Simulation summary

PtCu2Zn [P4/mmm, no. 123]; r²SCAN; mean formation energy of a set of vacancies 1.12 eV
Ti6Fe7Al16 [Fm-3m, no. 225]; r²SCAN; mean formation energy of a set of vacancies 1.49 eV
SrMg5Al2 [Immm, no. 71]; r²SCAN; mean formation energy of a set of vacancies 0.96 eV
GdAg2 [I4/mmm, no. 139]; r²SCAN; mean formation energy of a set of vacancies 1.31 eV
CdBiSb [P1, no. 1]; r²SCAN+rVV10; mean formation energy of a set of vacancies 0.61 eV
CrB-type CaSi [Cmcm]; r²SCAN; mean formation energy of a set of vacancies 1.43 eV
Au2In3 [P6_3/mmc, no. 194]; r²SCAN; mean formation energy of a set of vacancies 0.89 eV
Ca6AuIn2 [P4_2/mnm, no. 136]; r²SCAN; mean formation energy of a set of vacancies 0.62 eV